First-principles data

r2SCAN meta-GGA predicts that CdMoN2 (P63mc) has a unit-cell volume (Z = 2) of 96.10 Å³.
PBEsol+D3(BJ) predicts that CsH2I (Pmmn) has a volume of the conventional unit cell of 219.8 Å³ and a number of atoms in the cell of 8.
DFT (PBEsol) predicts that Ti3Ta2Co4Cu (P4mm) has a unit cell volume (10 atoms) of 133.2 Å³.
MACE-MPA-0 (machine-learned potential) gives CdCu2O3 (Cmmm) a volume of the conventional unit cell of 144.9 Å³ and a number of formula units Z of 2.
revTPSS predicts that brucite (Mg(OH)2) has a volume of the conventional unit cell of 40.60 Å³ and a number of atoms in the cell of 5.
SevenNet-l3i5 (machine-learned potential) gives RbHInBP2O9 (P-1) a cell volume V of 389.8 Å³ and a number of atoms in the cell of 30.
EAM (force field) gives Fe4Pt5 (I4/mmm) a unit cell volume (Z = 2) of 234.5 Å³.
vdW-DF2 predicts that C15 ZrCr2 (Fd-3m) has a cell volume V of 381.6 Å³ and a number of atoms in the cell of 24.
r2SCAN meta-GGA gives LuAuGe (P63mc) a cell volume V of 119.6 Å³ and a number of atoms in the cell of 6.
PBE+U predicts that MnNi2O3 (Immm) has a volume of the conventional unit cell (Z = 2) of 119.6 Å³.
r2SCANh predicts that α-MgH2 (P42/mnm) has a volume of the conventional unit cell (6 atoms) of 60.00 Å³ and a volume per atom of 10.00 Å³.
DFT-LDA gives CsTiOSe (Pmm2) a unit cell volume (Z = 1) of 99.21 Å³ and a volume per atom of 24.80 Å³.
SevenNet-0 (machine-learned potential) gives Hf6RhIn2 (P-62m) a unit cell volume (9 atoms) of 192.6 Å³.
rev-vdW-DF2 predicts that PbSnI4 (R-3m) has a cell volume V (hexagonal axes) of 749.7 Å³ and a number of atoms in the cell of 18.
MS1 predicts that PbSnTe2 (P4/mmm) has a volume of the unit cell of 131.3 Å³ and a number of formula units Z of 1.
DFT (PBEsol) predicts that ZnSe (I4/m) has a unit-cell volume of 426.3 Å³ and a number of formula units Z of 8.